Calculated properties

Formula, Symmetry, Functional, Remark, Result
EuFeO7P2, P-1, r2SCAN+U shifted to the HSE06 gap, -, calculated absorption edge offset above Eg 0.01 eV; direct optical absorption onset E_onset at 10 μm⁻¹ 2.32 eV; direct optical absorption coefficient α at λ = 589 nm 0.00 per μm; maximum theoretical PV efficiency for a 0.5-micrometer-thick absorber (direct absorption only) 15.2 %
Br3Cl2Os, P-1, r2SCAN+rVV10 shifted to the HSE06 gap, -, calculated absorption edge offset above Eg 0.10 eV; direct optical absorption onset E_onset at 10 μm⁻¹ 1.84 eV; direct optical absorption coefficient α at λ = 589 nm 32 per μm; maximum theoretical PV efficiency for a 0.5-micrometer-thick absorber (direct absorption only) 29.2 %
I6Na2Nb, R-3, r2SCAN+rVV10 shifted to the HSE06 gap, -, calculated absorption edge offset above Eg 0.14 eV; direct optical absorption coefficient α at λ = 589 nm 1.4 per μm; maximum theoretical PV efficiency for a 0.5-micrometer-thick absorber (direct absorption only) 25.2 %
Br8Hg2KV, P-1, r2SCAN+rVV10 shifted to the HSE06 gap, -, calculated absorption edge offset above Eg 0.05 eV; direct optical absorption onset E_onset at 10 μm⁻¹ 3.81 eV; direct optical absorption coefficient α at λ = 589 nm 0.00 per μm; maximum theoretical PV efficiency for a 0.5-micrometer-thick absorber (direct absorption only) 4.4 %
TlAgZrSeS2, P21/m, r2SCAN shifted to the HSE06 gap, -, calculated absorption edge offset above Eg 0.64 eV; direct optical absorption onset E_onset at 10 μm⁻¹ 2.53 eV; direct optical absorption coefficient α at λ = 589 nm 2.6 per μm; maximum theoretical PV efficiency for a 0.5-micrometer-thick absorber (direct absorption only) 19.3 %
FeO5Te2, Pna21, r2SCAN+U shifted to the HSE06 gap, -, calculated absorption edge offset above Eg 0.14 eV; direct optical absorption onset E_onset at 10 μm⁻¹ 3.98 eV; direct optical absorption coefficient α at λ = 589 nm 0.00 per μm; maximum theoretical PV efficiency for a 0.5-micrometer-thick absorber (direct absorption only) 10.9 %
CrMg3N8Ta3, R-3m, r2SCAN shifted to the HSE06 gap, -, calculated absorption edge offset above Eg 0.07 eV; direct optical absorption onset E_onset at 10 μm⁻¹ 1.97 eV; direct optical absorption coefficient α at λ = 589 nm 13 per μm; maximum theoretical PV efficiency for a 0.5-micrometer-thick absorber (direct absorption only) 30.1 %
OSbYZn, P4/nmm, r2SCAN shifted to the HSE06 gap, -, calculated absorption edge offset above Eg 1.42 eV; direct optical absorption onset E_onset at 10 μm⁻¹ 2.62 eV; direct optical absorption coefficient α at λ = 589 nm 0.55 per μm; maximum theoretical PV efficiency for a 0.5-micrometer-thick absorber (direct absorption only) 5.9 %
K3Rh2IrSe6, C2/m, r2SCAN shifted to the HSE06 gap, -, calculated absorption edge offset above Eg 0.22 eV; direct optical absorption onset E_onset at 10 μm⁻¹ 2.23 eV; maximum theoretical PV efficiency for a 0.5-micrometer-thick absorber (direct absorption only) 19.9 %
La2MgH8, Immm, r2SCAN shifted to the HSE06 gap, -, calculated absorption edge offset above Eg 1.07 eV; direct optical absorption onset E_onset at 10 μm⁻¹ 3.26 eV; direct optical absorption coefficient α at λ = 589 nm 0.00 per μm; maximum theoretical PV efficiency for a 0.5-micrometer-thick absorber (direct absorption only) 1.7 %
In2S5, Cc, r2SCAN+rVV10 shifted to the HSE06 gap, -, calculated absorption edge offset above Eg 0.10 eV; direct optical absorption onset E_onset at 10 μm⁻¹ 2.98 eV; direct optical absorption coefficient α at λ = 589 nm 1.3 per μm; maximum theoretical PV efficiency for a 0.5-micrometer-thick absorber (direct absorption only) 19.8 %
Tl2BiInCl6, R3, r2SCAN shifted to the HSE06 gap+SOC, -, calculated absorption edge offset above Eg 0.07 eV; direct optical absorption onset E_onset at 10 μm⁻¹ 2.53 eV; direct optical absorption coefficient α at λ = 589 nm 0.00 per μm; maximum theoretical PV efficiency for a 0.5-micrometer-thick absorber (direct absorption only) 17.3 %
C10H9Cl4N3Pt, P21/m, r2SCAN+rVV10 shifted to the HSE06 gap, -, calculated absorption edge offset above Eg 0.86 eV; direct optical absorption onset E_onset at 10 μm⁻¹ 3.43 eV; direct optical absorption coefficient α at λ = 589 nm 0.00 per μm; maximum theoretical PV efficiency for a 0.5-micrometer-thick absorber (direct absorption only) 6.0 %
U2S3I2, C2/m, r2SCAN+rVV10 shifted to the HSE06 gap, -, calculated absorption edge offset above Eg 0.45 eV; direct optical absorption onset E_onset at 10 μm⁻¹ 1.49 eV; direct optical absorption coefficient α at λ = 589 nm 16 per μm; maximum theoretical PV efficiency for a 0.5-micrometer-thick absorber (direct absorption only) 19.9 %
OsBr4, Pbca, r2SCAN+rVV10 shifted to the HSE06 gap, -, calculated absorption edge offset above Eg 0.02 eV; direct optical absorption onset E_onset at 10 μm⁻¹ 1.05 eV; direct optical absorption coefficient α at λ = 589 nm 19 per μm; maximum theoretical PV efficiency for a 0.5-micrometer-thick absorber (direct absorption only) 30.5 %
AgCr2O8Pm, I-4m2, r2SCAN shifted to the HSE06 gap, 4f levels left out, calculated absorption edge offset above Eg 0.44 eV; direct optical absorption onset E_onset at 10 μm⁻¹ 3.27 eV; direct optical absorption coefficient α at λ = 589 nm 0.00 per μm; maximum theoretical PV efficiency for a 0.5-micrometer-thick absorber (direct absorption only) 3.8 %